Calculated properties

- RuPt4 (space group R-3m): MACE-MPA-0 (machine-learned potential) conventional cell volume (hexagonal axes, Z = 3) 229.4 Å³
- MoPtSi4Ti2 (space group Pm, no. 6): r²SCAN conventional cell volume (Z = 1) 116.7 Å³, volume per atom 14.59 Å³